DFT results

[r2SCAN] Y2IrZn [P21/m]: energy above hull = 9 meV/atom, cohesive energy = 4.90 eV/atom, states at Fermi level = 0.73 per eV per atom, unenhanced Sommerfeld coefficient = 6.92 mJ/(mol K²), density = 8.12 g/cm³, formation energy with spin-orbit coupling = -0.688 eV/atom
[PBEsol+DMFT] tetragonal Rh3IrAl4 [P4/mmm]: electronic heat capacity coefficient γ = 4.848 mJ/(mol K²)
[r²SCAN+U] triclinic La2FeGeO6 [P-1]: vibrational entropy (50 K) = 17 J/(mol K), vibrational entropy (100 K) = 61 J/(mol K), vibrational entropy (200 K) = 149 J/(mol K), vibrational entropy (298 K) = 223 J/(mol K), vibrational entropy (600 K) = 377 J/(mol K), vibrational entropy (1000 K) = 500 J/(mol K)
[PBEsol+DMFT] tetragonal Ca2Ni2O5 [P4/mmm], (110) biaxial strain, ε = +2.4% (remark: doubtful: differences from other cells or methods may come from unequal k-meshes, smearings or other settings): electronic heat capacity coefficient γ = 24.318 mJ/(mol K²)
[r2SCAN] TaVPt14 [P4/mmm]: energy above hull = 35 meV/atom, cohesive energy = 6.13 eV/atom, states at Fermi level = 0.94 per eV per atom, unenhanced Sommerfeld coefficient = 35.2 mJ/(mol K²), density = 20.18 g/cm³, formation energy with spin-orbit coupling = -0.350 eV/atom
[r2SCAN] hexagonal BaAlSi [P-6m2]: energy above hull = 0.0 meV/atom, cohesive energy = 3.90 eV/atom, states at Fermi level = 0.46 per eV per atom, unenhanced Sommerfeld coefficient = 3.24 mJ/(mol K²), density = 3.82 g/cm³
[a learned potential, harmonic, at constant volume, on a structure that the potential relaxed and DFT didn't] trigonal AlVO4 (aluminum vanadate) [P3121], element: V: harmonic heat capacity at 298 K by a learned potential = 100.8 J/(mol K)
[r2SCAN] rhombohedral CaY2Au4Al [R-3m]: energy above hull = 92 meV/atom, cohesive energy = 4.25 eV/atom, states at Fermi level = 0.47 per eV per atom, unenhanced Sommerfeld coefficient = 8.88 mJ/(mol K²), density = 10.02 g/cm³, formation energy with spin-orbit coupling = -0.818 eV/atom
[r2SCAN] tetragonal Co2RuGa4 [I4/mmm]: energy above hull = 84 meV/atom, cohesive energy = 4.08 eV/atom, states at Fermi level = 0.25 per eV per atom, unenhanced Sommerfeld coefficient = 4.13 mJ/(mol K²), density = 8.63 g/cm³
[r2SCAN] Ba2Pd4GaSn3 [P-4m2]: energy above hull = 36 meV/atom, cohesive energy = 4.03 eV/atom, states at Fermi level = 0.64 per eV per atom, unenhanced Sommerfeld coefficient = 15.2 mJ/(mol K²), density = 7.85 g/cm³, formation energy with spin-orbit coupling = -0.719 eV/atom
[PBEsol+DMFT] hexagonal SrCo3Ga2 [P6/mmm]: electronic heat capacity coefficient γ = 53.244 mJ/(mol K²)
[r2SCAN] orthorhombic GdRu2B2 [Fddd]: isochoric heat capacity (50 K) = 26.5 J/(mol K), isochoric heat capacity (100 K) = 54.0 J/(mol K), isochoric heat capacity (200 K) = 84.5 J/(mol K), isochoric heat capacity (298 K) = 100.5 J/(mol K), isochoric heat capacity (600 K) = 117.0 J/(mol K), isochoric heat capacity (1000 K) = 122.0 J/(mol K)
[PBEsol+DMFT] orthorhombic Ni3Co3Ga2 [Pmmm]: electronic heat capacity coefficient γ = 92.72 mJ/(mol K²)
[r2SCAN] AuAl2 with 1 of 7 Au atoms replaced by Pt and 7 of 14 Al atoms by Pb (remark: it fails the test of stability): volume change on forming from the elements = 9.52 %, heat of formation = -0.252 eV/atom, energy above competing phases = 0.10 eV/atom
[PBEsol+DMFT at 600 K with a fixed double counting] Ti3Mn5Al [P63/mcm], double counting: fixed, bands: pbesol, kelvin: 600: magnetic ions' share of the states at the poorer edge of the gap by DMFT, taken as 0 if there is no gap or a wide band sets it = 0.00 %, electronic heat capacity coefficient by DMFT = 35.1 mJ/(mol K²)
[r²SCAN, harmonic] Sc3GaO [Pm-3m]: ratio of the lowest phonon gap's upper edge to its lower (1 if there is no gap) by r2SCAN = 1.25, zero-point energy by r2SCAN = 44.7 meV per atom, vibrational entropy at 298 K by r2SCAN = 132.0 J/(mol K)
[r²SCAN, harmonic, at constant volume] orthorhombic Sc3Co2Ge3 [Cmcm]: harmonic heat capacity at 298 K by r2SCAN = 184.8 J/(mol K)
[r2SCAN] tetragonal MnCo2Al3 [P4/mmm]: vibrational entropy (50 K) = 3.6 J/(mol K), vibrational entropy (100 K) = 24.0 J/(mol K), vibrational entropy (200 K) = 81.6 J/(mol K), vibrational entropy (298 K) = 129.6 J/(mol K), vibrational entropy (600 K) = 226.2 J/(mol K), vibrational entropy (1000 K) = 301.2 J/(mol K)
[r2SCAN] cubic TiNb2Pd [F-43m]: energy above hull = 112 meV/atom, cohesive energy = 5.58 eV/atom, states at Fermi level = 0.54 per eV per atom, unenhanced Sommerfeld coefficient = 5.08 mJ/(mol K²), density = 8.52 g/cm³
[r2SCAN] tetragonal NiRhIn2 [P4/mmm]: energy above hull = 83 meV/atom, cohesive energy = 4.01 eV/atom, states at Fermi level = 0.58 per eV per atom, unenhanced Sommerfeld coefficient = 5.44 mJ/(mol K²), density = 10.2 g/cm³
[r2SCAN] tetragonal Ti2Co5ZnB2 [P4/mbm]: cohesive energy = 5.12 eV/atom, states at Fermi level = 0.30 per eV per atom, unenhanced Sommerfeld coefficient = 7.1 mJ/(mol K²), density = 7.61 g/cm³
[PBEsol+DMFT] IrRh5Ni3 [P31m]: electronic heat capacity coefficient γ = 48.951 mJ/(mol K²)
[r2SCAN] tetragonal Fe3Ni12Si [P4/mmm]: energy above hull = 11 meV/atom, cohesive energy = 4.85 eV/atom, states at Fermi level = 0.61 per eV per atom, unenhanced Sommerfeld coefficient = 23.0 mJ/(mol K²), density = 8.69 g/cm³
[r2SCAN] orthorhombic Mg2VIr3 [Cmmm]: energy above hull = 0.0 meV/atom, cohesive energy = 5.44 eV/atom, states at Fermi level = 0.23 per eV per atom, unenhanced Sommerfeld coefficient = 3.18 mJ/(mol K²), density = 13.08 g/cm³, formation energy with spin-orbit coupling = -0.512 eV/atom